With r2SCAN meta-GGA, we obtain for monoclinic CuAlSTe [Cc] (+2% isotropic strain within the (001) plane) a static relative permittivity of 9.6.
With DFT (PBEsol), we obtain for monoclinic Cs2ScBiTe4 [P2/m] a static relative permittivity of 19.9.
With r²SCAN and r²SCAN+rVV10, we obtain for tetragonal SrAl2Te4 [I422] a static relative permittivity of 10.9.
Calculations on orthorhombic Al8N7As [Fmm2] with DFT (PBEsol) (remark: doubtful) yield a static relative permittivity of 10.2.
Calculations on tetragonal SrSeO4 [I41/a] (-1.5% isotropic strain within the (001) plane) with DFT (PBEsol) yield a static relative permittivity of 10.0.
Calculations on orthorhombic Rb2Ni3S4 [Fmmm] with r2SCAN meta-GGA yield a static relative permittivity of 8.8.
With DFT (PBEsol), we obtain for monoclinic CaPbCdO2I2 [Cm] a static relative permittivity of 16.3.
Calculations on tetragonal SrMgO2 [P4/nmm] (constrained to the BaMgO2 lattice) with DFT (PBEsol) (remark: doubtful: two programs disagree under PBEsol) yield a static relative permittivity of 70.2.
Calculations on Cs2KAc3Te6 [C2/m] with r2SCAN meta-GGA yield a static relative permittivity of 11.3.
With r2SCAN meta-GGA, we obtain for monoclinic SmNbO4 a static relative permittivity of 20.0. As measured, it has a static permittivity of 18.8 (ceramic, microwave frequency (GHz)).
With r²SCAN+rVV10 and HSE06, we obtain for Rb2MnSe2 [Ibam] a static relative permittivity of 6.8.
With DFT (PBEsol), we obtain for trigonal Li2Ta2SeS3 [P3m1] (uniaxially strained by -0.75% along [1-100]) a static relative permittivity of 14.7.
Calculations on hexagonal Sr5O(AsO4)3 [P63/m] with r²SCAN and HSE06 yield a static relative permittivity of 9.4.
With r²SCAN and r²SCAN+rVV10, we obtain for rhombohedral PbSnTe2 [R3m] a static relative permittivity of 39.3.
Calculations on triclinic Na2Ti12O25 [P1] with HSE06 hybrid DFT yield a static relative permittivity of 30.9.
Calculations on monoclinic Ca4Sn2Se5S [C2] with DFT (PBEsol) (remark: doubtful) yield a static relative permittivity of 38.9.
With DFT (PBEsol), we obtain for Rb2PdO2 [Cmc21] (remark: doubtful) a static relative permittivity of 9.7.
With r2SCAN meta-GGA, we obtain for orthorhombic CaTiO3 [Pbcm] a static relative permittivity of 132.4. Measurements on CaTiO3 (phase not stated) find a static permittivity of 170 (ceramic, at 7 GHz).
With r²SCAN+rVV10, we obtain for Cu3TaTe3S [R3m] a static relative permittivity of 8.5.
Calculations on monoclinic As2Se3 [C2/m] with r²SCAN and r²SCAN+rVV10 yield a static relative permittivity of 62.2. In the lab, As2Se3 (amorphous, vitreous) shows a static permittivity of 9.7 (at 36 GHz).
Calculations on trigonal CsCu3S2 [P-3m1] with DFT (PBEsol) yield a static relative permittivity of 7.3.
With DFT (PBEsol), we obtain for tetragonal ScTaO4 [I41md] (constrained to the IrTaO4 lattice) a static relative permittivity of 33.8.
With r²SCAN and r²SCAN+rVV10, we obtain for cubic In4As3P [P-43m] a static relative permittivity of 15.0.
With r2SCAN meta-GGA, we obtain for monoclinic SbO(PO4) [C2/c] a static relative permittivity of 7.1.